Computed values

Crystal & Symmetry & Method & Remark & Formation energy [eV/atom] & lab value \\
\hline
mullite-type Bi$_2$Al$_4$O$_9$ & - & DFT-r2SCAN & - & -2.7 & - \\
ordered Ga$_{0.25}$Al$_{0.75}$P$_{0.25}$As$_{0.75}$ & Amm2 & rSCAN & doubtful: it includes the strain energy of another functional's geometry & -0.6 & - \\
ordered Cd$_{0.5}$Zn$_{0.5}$Te & P3m1 & rev-vdW-DF2 & - & -0.4 & - \\
Mg$_2$GaBi$_2$ & P$\bar{3}$m1 & DFT-PBEsol & - & 0.0 & - \\
NaGa3Te5 & P1 & HSEsol & - & -0.5 & - \\
rooseveltite (bismuth arsenate) & - & DFT-r2SCAN & - & -1.4 & BiAsO4 (phase not stated): formation enthalpy -795.21 kJ/mol (298.15 K) \\
NaLiS & P63/mmc & DFT-r2SCAN & - & -1.4 & - \\
K$_2$Co$_2$O$_5$ & R$\bar{3}$m & r2SCAN+U & - & -1.2 & - \\
Hf2N2Te & P-3m1 & DFT-r2SCAN & - & -1.6 & - \\
tantala & Pmmn & DFT-PBE & doubtful: it includes the strain energy of another functional's geometry & -2.9 & Ta2O5 (phase not stated): formation enthalpy -489 kcal/mol (298 K) \\
ZrPtBe & Pnma & DFT-r2SCAN & - & -0.9 & - \\
Mo$_3$NiB$_3$ & Cmcm & DFT-PBEsol & - & -0.6 & - \\
V3IrC & Pm-3m & DFT-r2SCAN & - & -0.4 & - \\
YIr$_3$B & Pm$\bar{3}$m & DFT-r2SCAN & - & -0.7 & - \\
LiP$_2$ & C2/m & DFT-r2SCAN & - & -0.4 & - \\
AgCaYTe$_3$ & R3m & DFT-r2SCAN & - & -1.3 & - \\